{"formula": "monoclinic Tl₃PuS₃", "sg": "P2₁/m", "xc": "r²SCAN+rVV10", "computed E_g (direct) [eV]": 0.55, "computed band gap including spin-orbit coupling [eV]": 0.08}